When CsYLuF7 in Amm2, no. 38 (on the lattice of CsLuScF7) is calculated with HSE06 hybrid DFT, the theoretical E_g (direct) is 8.991 eV. When SnGe2C5 in R3m, no. 160 is calculated with SevenNet-l3i5 (machine-learned potential), the ΔH_f is 1.01 eV/atom. We ran r2SCAN+rVV10 on amorphous BiTiTeOx (Bi:Ti:Te = 34:7:59) (remark: a learned potential made the glass) and found that its constant-volume specific heat (harmonic approximation, 100 K) is 0.165 kJ/(kg K), its constant-volume specific heat (harmonic approximation, 150 K) is 0.222 kJ/(kg K), its constant-volume specific heat (harmonic approximation, 200 K) is 0.263 kJ/(kg K), its constant-volume specific heat (harmonic approximation, 250 K) is 0.293 kJ/(kg K), its constant-volume specific heat (harmonic approximation, 300 K) is 0.316 kJ/(kg K) and its constant-volume specific heat (harmonic approximation, 400 K) is 0.344 kJ/(kg K). When germanium at the silicon position next to vanadium at the silicon position in 4H-silicon carbide is calculated with HSE06 hybrid DFT, the (+/0) donor level above the valence band is 1.08 eV, the (+/0) donor level below the conduction band is 2.06 eV, the (0/-) acceptor level above the valence band is 2.00 eV and the (0/-) acceptor level below the conduction band is 1.14 eV. When La2Mg12Ga7 in P-3, no. 147 is calculated with r2SCAN meta-GGA, the average volume per atom is 21.9 Å³/atom. We ran r2SCAN meta-GGA on HfTiMnIn in P4mm and found that its saturation magnetization is 0.14 T and its degree of spin polarisation at the Fermi energy is -23 %. We ran BEEF-vdW on Ni3PdB2 in Pm, no. 6 and found that its N(E) within ~0.4 eV of E_F is 0.509 states/eV per atom. When Na3TiP3O9N in P1, no. 1 is calculated with r2SCAN+U, the Curie–Weiss temperature is 2.1 K. When C4H6ClN3Zn in P2_1/c, no. 14 is calculated with r2SCAN+rVV10, the exfoliation energy is 15.7 meV Å⁻², the exfoliation energy E_exf is 24 meV atom⁻¹, the ionization potential of the 2D sheet is 7.49 eV, the monolayer EA is 2.44 eV and the monolayer thickness t (top to bottom atomic plane) is 7.28 angstrom. We ran r2SCAN meta-GGA on Sr4Pd4O11 in P1, no. 1 and found that its bulk modulus is 134 GPa. We ran r2SCAN+rVV10 on amorphous HfAlZrSiOx (Hf:Al:Zr:Si = 60:16:16:8) (remark: a learned potential made the glass; this method failed its lab check; its conductivities tend to be low) and found that its harmonic Allen-Feldman heat conductivity at 300 K is 0.842 W/(m·K) and its thermal diffusivity D at T = 300 K is 0.336 mm²/s. We ran r2SCAN meta-GGA on Cd3BeS4 in P-43m, no. 215 and found that its optical permittivity ε_opt is 5.42, its ε_ion is 3.58, its n is 2.33, its birefringence δ is 0.000, its below-gap reflectance is 0.159 and its electronic part of the polarisability (α_el) is 25.2 Å³ per formula unit.